1. CsMgAsO4·6H2O in F-43m, electrons: r²SCAN + spin-orbit coupling maximum S²σ/τ at 300 K 3.0 ×10¹⁰ W/(m K² s), maximum S²σ/τ at 600 K 8.2 ×10¹⁰ W/(m K² s), maximum S²σ/τ at 900 K 15 ×10¹⁰ W/(m K² s)
2. monoclinic AgAuP3 in C2/m, no. 12, electron carriers: HSE06 + spin-orbit coupling maximum S²σ/τ at 300 K 6.4 ×10¹⁰ W/(m K² s), maximum S²σ/τ at 600 K 20 ×10¹⁰ W/(m K² s), maximum S²σ/τ at 900 K 38 ×10¹⁰ W/(m K² s)
3. hexagonal AlTe in P6_3/mmc, no. 194, electron carriers: r²SCAN + spin-orbit coupling (remark: The undoped crystal's own electrons and holes change the coefficient by 10 μV/K or more up to 10¹⁸ per cm³ at 900 K, and the second set's often at heavier doping and lower temperature too. Those values hang on the gap, and on giving electrons and holes the same relaxation time. r2SCAN usually makes a gap too narrow. HSE06 gives these bands a gap of 1.38 eV) maximum S²σ/τ at 300 K 20 ×10¹⁰ W/(m K² s), maximum S²σ/τ at 600 K 47 ×10¹⁰ W/(m K² s), maximum S²σ/τ at 900 K 73 ×10¹⁰ W/(m K² s)
4. CdZnSi2P4 in I-4, holes: HSE06 + spin-orbit coupling maximum S²σ/τ at 300 K 21 ×10¹⁰ W/(m K² s), maximum S²σ/τ at 600 K 60 ×10¹⁰ W/(m K² s), maximum S²σ/τ at 900 K 88 ×10¹⁰ W/(m K² s)